With r²SCAN with HSE06 band edges, we obtain for Ge vacancy in Zn2GeSiN4 [P21] a ZPL position for electron capture by a center of charge +1 of 2.24 eV, a lattice relaxation energy for electron capture by the +1 charge state of 0.89 eV, an average phonon energy for electron capture in charge state +1 of 65 meV, a lower bound to the Huang-Rhys S factor for electron capture at a centre in charge state +1 of 13.8, a classical electron capture barrier for charge state +1 of 0.51 eV and an emission peak energy for radiative electron capture in charge state +1 of 1.35 eV. With DD-RSH-CAM, we obtain for a substitutional Sn impurity (SnC) in diamond (C) a ZPL position for electron capture by a center of charge +1 of 5.14 eV, a lattice relaxation energy for electron capture by the +1 charge state of 0.18 eV, an average phonon energy for electron capture in charge state +1 of 149 meV, a lower bound to the Huang-Rhys S factor for electron capture at a centre in charge state +1 of 1.2, a classical electron capture barrier for charge state +1 of 35.14 eV and an emission peak energy for radiative electron capture in charge state +1 of 4.96 eV. With r²SCAN with HSE06 band edges, we obtain for a Tm substitutional on Ca (TmCa) in Ca₃SbBO₃ [P6₃/mmc] (2b position, fractional coordinates 0, 0, 0.25) (remark: further charges may be stable) a zero-phonon line (ZPL) for hole capture at q = 0 of 2.54 eV, a lattice reorganization energy λ (h⁺ capture, initial q = 0) of 0.34 eV, an average phonon energy for hole capture in charge state 0 of 53 meV, a lower limit on the Huang–Rhys factor for hole capture by a center of charge 0 of 6.3, a classical hole capture barrier from the configuration coordinate diagram (initial charge 0) of 3.57 eV and a PL peak position for radiative hole capture by the 0 charge state of 2.20 eV. With DD-RSH-CAM, we obtain for a K substitutional on Si (KSi) in 4H-SiC (Wyckoff position 2a (0, 0, 0)) a zero-phonon line (ZPL) for hole capture at q = -1 of 1.92 eV, a lattice reorganization energy λ (h⁺ capture, initial q = -1) of 0.22 eV, an average phonon energy for hole capture in charge state -1 of 83 meV, a lower limit on the Huang–Rhys factor for hole capture by a center of charge -1 of 2.7, a classical hole capture barrier from the configuration coordinate diagram (initial charge -1) of 3.23 eV and a PL peak position for radiative hole capture by the -1 charge state of 1.70 eV. Calculations on a Ti substitutional on Al (TiAl) in defect-spinel Al₂S₃ (16h site at (0, 0.02, 0.67)) with r²SCAN with HSE06 band edges yield a ZPL position for electron capture by a center of charge +1 of 1.30 eV, a lattice relaxation energy for electron capture by the +1 charge state of 0.38 eV, an average phonon energy for electron capture in charge state +1 of 45 meV, a lower bound to the Huang-Rhys S factor for electron capture at a centre in charge state +1 of 8.4, a classical electron capture barrier for charge state +1 of 0.56 eV and an emission peak energy for radiative electron capture in charge state +1 of 0.92 eV. Calculations on a N substitutional on O (NO) in orthorhombic CaZrO₃ [Pnma] (8d site (0.2, 0.56, 0.7)) with HSE06 hybrid DFT yield a ZPL position for electron capture by a center of charge 0 of 3.48 eV, a lattice relaxation energy for electron capture by the 0 charge state of 1.24 eV, an average phonon energy for electron capture in charge state 0 of 57 meV, a lower bound to the Huang-Rhys S factor for electron capture at a centre in charge state 0 of 21.8, a classical electron capture barrier for charge state 0 of 1.02 eV and an emission peak energy for radiative electron capture in charge state 0 of 2.24 eV. With r²SCAN with HSE06 band edges, we obtain for a Ni substitutional on Zn (NiZn) in CdZnS₂ [P4̄m2] a ZPL position for electron capture by a center of charge +1 of 2.12 eV, a lattice relaxation energy for electron capture by the +1 charge state of 0.33 eV, an average phonon energy for electron capture in charge state +1 of 33 meV, a lower bound to the Huang-Rhys S factor for electron capture at a centre in charge state +1 of 10.0, a classical electron capture barrier for charge state +1 of 2.43 eV and an emission peak energy for radiative electron capture in charge state +1 of 1.79 eV. With HSE06 hybrid DFT, we obtain for a Fe substitutional on Sr (FeSr) in beta-Sr₂SiO₄ (4e site (0.31, 0.16, 0.08)) a zero-phonon line (ZPL) for hole capture at q = -1 of 4.45 eV, a lattice reorganization energy λ (h⁺ capture, initial q = -1) of 1.39 eV, an average phonon energy for hole capture in charge state -1 of 56 meV, a classical hole capture barrier from the configuration coordinate diagram (initial charge -1) of 1.69 eV, a PL peak position for radiative hole capture by the -1 charge state of 3.06 eV and an emission FWHM at 300 K for hole capture in charge state -1 of 0.74 eV. With r²SCAN with HSE06 band edges, we obtain for a K monovacancy (VK) in wadeite (K₂ZrSi₃O₉) (remark: further charges may be stable) a ZPL position for electron capture by a center of charge 0 of 5.16 eV, a lattice relaxation energy for electron capture by the 0 charge state of 1.54 eV, an average phonon energy for electron capture in charge state 0 of 72 meV, a lower bound to the Huang-Rhys S factor for electron capture at a centre in charge state 0 of 21.3, a classical electron capture barrier for charge state 0 of 2.12 eV and an emission peak energy for radiative electron capture in charge state 0 of 3.62 eV. With r²SCAN with HSE06 band edges, we obtain for Fe on Mg's site in MgTe2O5 [Pbcn] (remark: further charges may be stable) a ZPL position for electron capture by a center of charge +1 of 1.83 eV, a lattice relaxation energy for electron capture by the +1 charge state of 0.69 eV, an average phonon energy for electron capture in charge state +1 of 61 meV and a lower bound to the Huang-Rhys S factor for electron capture at a centre in charge state +1 of 11.3. With r²SCAN with HSE06 band edges, we obtain for Fe on Ta's site in SrGaTaO5 [C2/c] a ZPL position for electron capture by a center of charge -1 of 2.79 eV, a lattice relaxation energy for electron capture by the -1 charge state of 1.11 eV, an average phonon energy for electron capture in charge state -1 of 83 meV, a lower bound to the Huang-Rhys S factor for electron capture at a centre in charge state -1 of 13.3 and an emission peak energy for radiative electron capture in charge state -1 of 1.68 eV. With r²SCAN with HSE06 band edges, we obtain for a Sm substitutional on Ba (SmBa) in dolomite-type BaTi(BO₃)₂ (remark: further charges may be stable; The perfect crystal gains by a distortion that a defect or a carrier set off in another calculation, so it is probably unstable at 0 K, and these numbers are for the undistorted form) a zero-phonon line (ZPL) for hole capture at q = 0 of 3.28 eV, a lattice reorganization energy λ (h⁺ capture, initial q = 0) of 0.97 eV, an average phonon energy for hole capture in charge state 0 of 92 meV, a classical hole capture barrier from the configuration coordinate diagram (initial charge 0) of 1.38 eV, a PL peak position for radiative hole capture by the 0 charge state of 2.31 eV and an emission FWHM at 300 K for hole capture in charge state 0 of 0.72 eV. With r²SCAN with HSE06 band edges, we obtain for a C substitutional on N (CN) in Ba₄B₂ON₄ [Cmce] a ZPL position for electron capture by a center of charge 0 of 2.30 eV, an average phonon energy for electron capture in charge state 0 of 72 meV and an emission peak energy for radiative electron capture in charge state 0 of 1.63 eV. Calculations on a Se monovacancy (VSe) in ZnRh₂Se₄ [Fd3̄m] with r²SCAN with HSE06 band edges yield a ZPL position for electron capture by a center of charge +1 of 0.79 eV, a lattice relaxation energy for electron capture by the +1 charge state of 0.13 eV, an emission peak energy for radiative electron capture in charge state +1 of 0.66 eV and a photoluminescence linewidth at 300 K for recombination of a conduction-band electron with the defect in charge state +1 of 0.20 eV. Calculations on interstitial Ge (Geᵢ) in Cs₂GeCl₆ [Fm3̄m] with r²SCAN+rVV10 with HSE06 band edges (remark: further charges may be stable) yield a ZPL position for electron capture by a center of charge +3 of 1.83 eV. Calculations on interstitial H in brannerite-type ZnV2O6 [C2/m] with HSE06 hybrid DFT yield a zero-phonon line (ZPL) for hole capture at q = 0 of 2.14 eV, a lattice reorganization energy λ (h⁺ capture, initial q = 0) of 0.89 eV, a PL peak position for radiative hole capture by the 0 charge state of 1.25 eV and an emission FWHM at 300 K for hole capture in charge state 0 of 0.68 eV. Calculations on a Ga monovacancy (VGa) in luzonite-type InGa₃P₄ with r²SCAN with HSE06 band edges (remark: further charges may be stable) yield a zero-phonon line (ZPL) for hole capture at q = 0 of 1.07 eV, a lattice reorganization energy λ (h⁺ capture, initial q = 0) of 0.38 eV, an average phonon energy for hole capture in charge state 0 of 19 meV, a lower limit on the Huang–Rhys factor for hole capture by a center of charge 0 of 19.8, a classical hole capture barrier from the configuration coordinate diagram (initial charge 0) of 0.31 eV and a PL peak position for radiative hole capture by the 0 charge state of 0.69 eV. With r²SCAN with HSE06 band edges, we obtain for O vacancy in NiAs-type BaO [P63/mmc] (remark: further charges may be stable) a zero-phonon line (ZPL) for hole capture at q = +1 of 2.14 eV, a lattice reorganization energy λ (h⁺ capture, initial q = +1) of 0.62 eV, an average phonon energy for hole capture in charge state +1 of 37 meV, a lower limit on the Huang–Rhys factor for hole capture by a center of charge +1 of 16.8, a classical hole capture barrier from the configuration coordinate diagram (initial charge +1) of 0.94 eV and a PL peak position for radiative hole capture by the +1 charge state of 1.52 eV. With r²SCAN with HSE06 band edges, we obtain for a F substitutional on O (FO) in α-ZrW₂O₈ (Wyckoff position 4a (0.48, 0.48, 0.48)) a zero-phonon line (ZPL) for hole capture at q = 0 of 4.06 eV, a lattice reorganization energy λ (h⁺ capture, initial q = 0) of 0.74 eV, an average phonon energy for hole capture in charge state 0 of 103 meV, a lower limit on the Huang–Rhys factor for hole capture by a center of charge 0 of 7.2, a classical hole capture barrier from the configuration coordinate diagram (initial charge 0) of 3.72 eV and a PL peak position for radiative hole capture by the 0 charge state of 3.32 eV. Calculations on interstitial H in IrV3O9 [C2/c] with r²SCAN with HSE06 band edges yield a ZPL position for electron capture by a center of charge +1 of 0.84 eV, a lattice relaxation energy for electron capture by the +1 charge state of 0.20 eV, a classical electron capture barrier for charge state +1 of 0.50 eV and an emission peak energy for radiative electron capture in charge state +1 of 0.64 eV. With r²SCAN with HSE06 band edges, we obtain for a vanadium substitutional on Ga in InGa₃N₄ [Cm] (Wyckoff position 2a (0.5, 0, 0.5)) a zero-phonon line (ZPL) for hole capture at q = +1 of 1.25 eV, a lattice reorganization energy λ (h⁺ capture, initial q = +1) of 0.50 eV, an average phonon energy for hole capture in charge state +1 of 80 meV, a lower limit on the Huang–Rhys factor for hole capture by a center of charge +1 of 6.2, a classical hole capture barrier from the configuration coordinate diagram (initial charge +1) of 0.29 eV and a PL peak position for radiative hole capture by the +1 charge state of 0.76 eV. With r²SCAN+rVV10 with HSE06 band edges, we obtain for a Se monovacancy (VSe) in 2H-WSe₂ a zero-phonon line (ZPL) for hole capture at q = -1 of 1.16 eV, a lattice reorganization energy λ (h⁺ capture, initial q = -1) of 0.12 eV, an average phonon energy for hole capture in charge state -1 of 17 meV, a lower limit on the Huang–Rhys factor for hole capture by a center of charge -1 of 6.7, a classical hole capture barrier from the configuration coordinate diagram (initial charge -1) of 2.36 eV and a PL peak position for radiative hole capture by the -1 charge state of 1.05 eV. Calculations on an O monovacancy (VO) in CaTiTeO₆ [P312] with r²SCAN with HSE06 band edges (remark: further charges may be stable) yield a ZPL position for electron capture by a center of charge +1 of 2.20 eV, a lattice relaxation energy for electron capture by the +1 charge state of 1.22 eV, an average phonon energy for electron capture in charge state +1 of 59 meV, a lower bound to the Huang-Rhys S factor for electron capture at a centre in charge state +1 of 20.6, a classical electron capture barrier for charge state +1 of 0.20 eV and an emission peak energy for radiative electron capture in charge state +1 of 0.98 eV. With r²SCAN with HSE06 band edges, we obtain for an O monovacancy (VO) in NaRhZrO₄ [Imma] (8h site at (0, 0.05, 0.25)) (remark: further charges may be stable) a zero-phonon line (ZPL) for hole capture at q = -1 of 1.82 eV, a lattice reorganization energy λ (h⁺ capture, initial q = -1) of 0.89 eV, an average phonon energy for hole capture in charge state -1 of 38 meV, a lower limit on the Huang–Rhys factor for hole capture by a center of charge -1 of 23.8, a classical hole capture barrier from the configuration coordinate diagram (initial charge -1) of 0.24 eV and a PL peak position for radiative hole capture by the -1 charge state of 0.92 eV. Calculations on S on P's site in Sr3P4 [Fdd2] (site 16b at 0.09 0.17 0.99) with r²SCAN+rVV10 with HSE06 band edges yield a zero-phonon line (ZPL) for hole capture at q = -1 of 0.94 eV, a lattice reorganization energy λ (h⁺ capture, initial q = -1) of 0.27 eV, an average phonon energy for hole capture in charge state -1 of 30 meV, a lower limit on the Huang–Rhys factor for hole capture by a center of charge -1 of 9.0, a classical hole capture barrier from the configuration coordinate diagram (initial charge -1) of 0.42 eV and a PL peak position for radiative hole capture by the -1 charge state of 0.67 eV. Calculations on a P substitutional on N (PN) in beta-Si₃N₄ (6h site at (0.33, 0.3, 0.25)) with r²SCAN with HSE06 band edges (remark: further charges may be stable) yield a ZPL position for electron capture by a center of charge +1 of 4.81 eV, a lattice relaxation energy for electron capture by the +1 charge state of 1.25 eV, an average phonon energy for electron capture in charge state +1 of 61 meV, a lower bound to the Huang-Rhys S factor for electron capture at a centre in charge state +1 of 20.5, a classical electron capture barrier for charge state +1 of 2.55 eV and an emission peak energy for radiative electron capture in charge state +1 of 3.57 eV. Calculations on a Mg substitutional on Cu (MgCu) in AgCu₂NbSe₄ [P4̄2m] with r²SCAN+rVV10 with HSE06 band edges (remark: further charges may be stable) yield a zero-phonon line (ZPL) for hole capture at q = 0 of 1.38 eV, a lattice reorganization energy λ (h⁺ capture, initial q = 0) of 0.05 eV, a PL peak position for radiative hole capture by the 0 charge state of 1.34 eV and an emission FWHM at 300 K for hole capture in charge state 0 of 0.12 eV. Calculations on an interstitial H atom (Hᵢ) in CuAsO₄ [C2/m] with r²SCAN+rVV10 with HSE06 band edges yield a zero-phonon line (ZPL) for hole capture at q = 0 of 1.50 eV, a lattice reorganization energy λ (h⁺ capture, initial q = 0) of 0.46 eV, a PL peak position for radiative hole capture by the 0 charge state of 1.04 eV and an emission FWHM at 300 K for hole capture in charge state 0 of 0.41 eV. Calculations on a Nb substitutional on Ga (NbGa) in β-Ga₂O₃ (Wyckoff position 4i (0.34, 0, 0.19)) with r²SCAN with HSE06 band edges (remark: further charges may be stable) yield a zero-phonon line (ZPL) for hole capture at q = +1 of 2.97 eV. With r²SCAN with HSE06 band edges, we obtain for a N antisite on the Si site (NSi) in LiSi₂N₃ [Cmc2₁] a zero-phonon line (ZPL) for hole capture at q = -2 of 3.91 eV, a lattice reorganization energy λ (h⁺ capture, initial q = -2) of 0.91 eV, an average phonon energy for hole capture in charge state -2 of 107 meV, a lower limit on the Huang–Rhys factor for hole capture by a center of charge -2 of 8.4, a classical hole capture barrier from the configuration coordinate diagram (initial charge -2) of 2.49 eV and a PL peak position for radiative hole capture by the -2 charge state of 3.00 eV. With r²SCAN with HSE06 band edges, we obtain for interstitial Ga (Gaᵢ) in Ga₇BN₈ [Cm] (remark: further charges may be stable) a zero-phonon line (ZPL) for hole capture at q = +2 of 2.55 eV, a lattice reorganization energy λ (h⁺ capture, initial q = +2) of 1.12 eV, an average phonon energy for hole capture in charge state +2 of 84 meV, a lower limit on the Huang–Rhys factor for hole capture by a center of charge +2 of 13.3, a classical hole capture barrier from the configuration coordinate diagram (initial charge +2) of 0.46 eV and a PL peak position for radiative hole capture by the +2 charge state of 1.43 eV. With r²SCAN with HSE06 band edges, we obtain for C on N's site in Mg2GaPN4 [Pmn21] (site 4b at 0.22 0.81 0.09) a ZPL position for electron capture by a center of charge 0 of 2.20 eV, a lattice relaxation energy for electron capture by the 0 charge state of 0.75 eV, an average phonon energy for electron capture in charge state 0 of 78 meV, a lower bound to the Huang-Rhys S factor for electron capture at a centre in charge state 0 of 9.7, a classical electron capture barrier for charge state 0 of 0.70 eV and an emission peak energy for radiative electron capture in charge state 0 of 1.45 eV.